DFT results

barium strontium tungsten oxide (Ba₂SrWO₆) (C2/m) was studied in DFT (r2SCAN), where its electron effective mass equals 0.89 electron masses.
Within r2SCAN+rVV10, cesium rubidium uranium sulfide (Cs₂RbUS₄) (P2/m) is found to have an electron effective mass of 22.00 electron masses.
Within r2SCAN+rVV10, cesium yttrium neptunium selenide (Cs₃YNp₂Se₆) (C2/m) is found to have an electron effective mass of 0.44 electron masses.
epsilon-Bi₂O₃ (-2.4% biaxial strain in the (001) plane) was studied in DFT (r2SCAN), where its electron effective mass equals 0.52 electron masses.
Within TASK, CsScC₂S₆ (R3̄) is found to have an electron effective mass of 0.84 electron masses.
Within DFT (r2SCAN), gold indium plutonium oxide (AuIn₂PuO₈) (C2/m) is found to have an electron effective mass of 3.20 electron masses.
Within r2SCAN+U, Cr₂P₃TeO₁₂ (Cc) is found to have an electron effective mass of 7.20 electron masses.
scandium niobium vanadium oxide (Sc₂NbVO₈) (I4̄m2) was studied in DFT-PBEsol, where its electron effective mass equals 1.20 electron masses.